iron titanium telluride (Fe2TiTe3) (space group P2_1/m)
functional: r2SCAN+rVV10
states at the Fermi level: 0.22 per eV per atom

Ti-Mn-Ga compound Ti2MnGa2 (space group P4/mbm)
functional: r²SCAN
states at the Fermi level: 0.80 per eV per atom

Sr2InSn (space group P4/mmm)
functional: r²SCAN
states at the Fermi level: 0.44 per eV per atom

lanthanum ruthenium silicide (LaRuSi) (space group P4/nmm)
functional: r²SCAN
states at the Fermi level: 0.73 per eV per atom

La-Pt-In compound La2PtIn3 (space group P6_3/mmc)
functional: r²SCAN
states at the Fermi level: 0.48 per eV per atom

Ca-Rh-Au compound Ca6Rh2Au (space group Immm)
functional: r²SCAN
states at the Fermi level: 0.49 per eV per atom

Ni2Al2Si (space group P-3m1)
functional: r²SCAN
states at the Fermi level: 0.24 per eV per atom

La-Co-Au compound La7CoAu2 (space group C2/c)
functional: r²SCAN
states at the Fermi level: 1.00 per eV per atom

barium ruthenium osmium oxide (Ba3Ru2OsO9) (space group R-3m)
functional: r²SCAN
states at the Fermi level: 0.19 per eV per atom

Sc-Pt-Zn compound ScPtZn (space group Cmcm)
functional: r²SCAN
states at the Fermi level: 0.44 per eV per atom

Nd4Mg3Co2 (space group P2/m)
functional: r²SCAN
states at the Fermi level: 0.82 per eV per atom

Ta-Ga compound Ta2Ga5 (space group P4/mbm)
functional: r²SCAN
states at the Fermi level: 0.33 per eV per atom

strontium palladium aluminum oxide (Sr2PdAlO6) (space group I4/m)
functional: r²SCAN
states at the Fermi level: 0.48 per eV per atom

Ca-Pd-In compound CaPd6In5 (space group Cmmm)
functional: r²SCAN
states at the Fermi level: 0.32 per eV per atom

Sr-Ni-Ga compound Sr4NiGa3 (space group Pmm2)
functional: r²SCAN
states at the Fermi level: 0.76 per eV per atom

Rb4AgNp3O12 (space group Im-3m)
functional: r2SCAN+U
states at the Fermi level: 0.16 per eV per atom